Computed values

According to DFT (r2SCAN), Rh2FeGa [P4/mmm] has a volume of the conventional unit cell (4 atoms) of 53.72 Å³.
At the MS-PBEl level, B2 YSb shows a volume of the conventional unit cell of 54.68 Å³, a number of atoms in the cell of 2 and a volume per atom of 27.34 Å³.
At the r2SCAN+rVV10 level, Ti5Fe2Ru8Sn2Si3 [C2/m] shows a volume of the conventional unit cell of 544.4 Å³ and a number of formula units Z of 2.
At the DFT-PBEsol level, cubic Cs3SO4F [#215] shows a volume of the conventional unit cell (9 atoms) of 204.0 Å³ and a volume per atom of 22.67 Å³.